Formula; Space group; Method; Remark; Result
B1 HfC; -; optB88-vdW; -; "cell volume V 100.5 Å³; number of formula units Z 4"
Hf2ZrAlC4; Pmmm; r²SCAN+SOC; -; "volume of the conventional unit cell 96.83 Å³; number of atoms in the cell 8; volume per atom 12.10 Å³"
Li2TlAsI6; R-3; HSE06; -; "volume of the conventional unit cell (hexagonal axes) 1150 Å³; number of atoms in the cell 30"
TiGeSi; F222, orthorhombic; r²SCAN; -; "volume of the unit cell 357.3 Å³; number of atoms in the cell 24"
Bi3InTe4; Pm, monoclinic; r²SCAN+rVV10; -; cell volume (Z = 3) 812.9 Å³
GePb2; P-3m1, trigonal; r²SCAN; -; volume of the conventional unit cell (Z = 4) 346.2 Å³
K3Nd2ErO6; C2/m, monoclinic; r²SCAN; -; "volume of the conventional unit cell 408.2 Å³; number of formula units Z 2; volume per atom 17.01 Å³"
InTeCl; P6_3mc, hexagonal; PET-MAD-S 1.6+D3(BJ) (machine-learned potential); -; volume of the conventional unit cell (6 atoms) 182.0 Å³
hexagonal ZnS; -; SCAN; -; "unit cell volume 77.61 Å³; number of formula units Z 2; volume per atom 19.40 Å³"
PtS2Cl2; C2/m, monoclinic; rVV10; -; unit cell volume (Z = 2) 213.2 Å³
Ba3Tl2P4; C2/c, monoclinic; r²SCAN; -; "cell volume 1121 Å³; number of atoms in the cell 36"
TaNbC2; R-3m, rhombohedral; LDA; -; "cell volume (hexagonal axes) 130.4 Å³; number of formula units Z 3; volume per atom 10.86 Å³"
Hf7B10N2; P-6m2, hexagonal; PBEsol; -; "unit cell volume 191.7 Å³; number of atoms in the cell 19"
CoNiSi; F-43m; PBE; -; "unit cell volume 154.1 Å³; number of formula units Z 4"
LiNi2P2; I4/mmm, tetragonal; LDA; -; unit cell volume (Z = 2) 123.1 Å³
zinc-blende SiGe; -; PBEsol; -; "cell volume V 169.9 Å³; number of formula units Z 4; volume per atom 21.24 Å³"
Cr5Ge3; I4/mcm, tetragonal; r²SCAN; -; "conventional cell volume 470.7 Å³; number of formula units Z 4; volume per atom 14.71 Å³"
RuPt5; Amm2, orthorhombic; SevenNet-0 (machine-learned potential); -; conventional cell volume (Z = 2) 185.4 Å³
Si8C7Ge; Pm; PET-OMat-S (machine-learned potential); -; "cell volume (Z = 1) 184.3 Å³; volume per atom 11.52 Å³"
Ca4TiSn3Si4O20; P-1, triclinic; r²SCAN+rVV10; -; cell volume (32 atoms) 381.8 Å³
Mo2CoNiP2; P-62m; SevenNet-0 (machine-learned potential); -; unit cell volume (18 atoms) 220.2 Å³
Zr2IrPtCu2Al2; P-4m2, tetragonal; SevenNet-0 (machine-learned potential); doubtful: it relaxed to a cell whose proportions differ from the given one's by over 8%; "conventional cell volume 127.2 Å³; number of formula units Z 1; volume per atom 15.90 Å³"
CuAgCdGeSTe3; P1; PBEsol; -; "unit cell volume 216.5 Å³; number of formula units Z 1"
Ba2CaF6; I4/mmm, tetragonal; r²SCAN; -; unit-cell volume (Z = 2) 316.8 Å³